DFT results

crystal  space group  system  method  remark  result  experiment
K3Sr2PaO6  C2/m  -  r2SCAN  -  O 2p PDOS per atom integrated over occupied states 5.0; occupied O 2p band centre relative to the VBM -1.07 eV  -
K₃NaNp₂O₉  P-3m1  -  r2SCAN  -  energy above the convex hull 66 meV atom⁻¹; cohesive energy 5.00 eV atom⁻¹; D_calc 5.41 g/cm3; ΔHf (incl. SOC) -2.521 eV atom⁻¹  -
CuSn₃Sr  Cmcm  -  r2SCAN  -  magnitude of the Cu quadrupole coupling constant 10.1 MHz; highest-frequency Cu NQR line 5.06 MHz  -
half-Heusler HfIrSb  -  evaluated at temperature T = 300 K  r2SCAN  -  phonon frequency below which 50% of the heat is carried 84 1/cm; phonon frequency below which 90% of the heat is carried 144 1/cm  -
ordered Hf₀.₅Zr₀.₂₅Ti₀.₂₅O₂  P-42m  neutral point defect v_{Hf}, 24 atoms per supercell, pure elements as reference  r2SCAN  -  E_f 17.8 eV  -
Cu₂Sb₂Sr  I4/mmm  -  r2SCAN  -  magnitude of the Cu quadrupole coupling constant 3.03 MHz; highest-frequency Cu NQR line 1.52 MHz; zz component of the Sb electric-field-gradient tensor in its principal axis system 25.5 ×10²¹ V/m²; asymmetry parameter of the electric field gradient at Sb 0.00; magnitude of the Sb quadrupole coupling constant 335 MHz; highest-frequency Sb NQR line 100 MHz  -
orthorhombic stannous sulfide  Pnma  point defect v_{Sn}, in the growth limit that most favours this defect  r2SCAN+rVV10 with HSE06 band edges  further charges may be stable  E_form (EF at midgap) 0.67 eV  -
arsenic anhydride (As₂O₅)  P4₁2₁2  point defect Ge_{As}, 4a site at x = 0.1, y = 0.1, z = 0, in equilibrium with the competing phases the host would decompose into  r2SCAN with HSE06 band edges  -  E_form (EF at midgap) 1.47 eV  -
β-tungsten silicide  -  -  HSE06  -  calculated energy gap 0.4 eV  WSi2 (hexagonal, P6222): band gap = 0.4 eV (film, resistivity vs temperature)
CaAs  P-62m  -  r2SCAN+rVV10 shifted to the HSE06 gap  -  refractive index extrapolated to infinite wavelength 2.95; ε_inf 8.71; optical constant n at 589 nm 3.76; long-wavelength birefringence 1.063; birefringence at a wavelength of 589 nm 2.281; direct-transition absorption onset at α = 1 × 10⁴ cm⁻¹ 1.98 eV  -
Ni2CoSi  P4/mmm  -  r2SCAN  -  mean net atomic charge of Ni from Bader analysis -0.18 e; mean net atomic charge of Co from Bader analysis -0.04 e; mean net atomic charge of Si from Bader analysis 0.41 e  -
Ti11SnO24  P-31m  -  r2SCAN  -  K0 215 GPa  -
RbSmTe₂  R-3m  -  r2SCAN+rVV10 shifted to the HSE06 gap  -  refractive index for 589 nm light polarised normal to the c axis 2.87; index of refraction along c at a wavelength of 589 nm 2.58  -
Al₄Rh  I4/m  -  BEEF-vdW  doubtful: the average over energy may be far from the value at the Fermi level itself, and can even change the other way  near-Fermi-level density of states (DOS, window half-width ≈ 0.4 eV) 0.407 states/eV per atom  -
Cu₂HgIn₂S₅  Cm  -  r2SCANh  -  calculated energy gap 0.6 eV  -
ordered Hf₀.₈₇₅Zr₀.₁₂₅O₂  P-1  point defect v_{O}, on the 2i (0.24, 0.95, 0.36) site  HSE06  further charges may be stable  charge-state transition level (+2/+1) referenced to the VBM 3.55 eV; charge-state transition level (+2/+1) under the CBM 2.04 eV; charge-state transition level (+1/0) referenced to the VBM 4.10 eV; charge-state transition level (+1/0) under the CBM 1.49 eV  -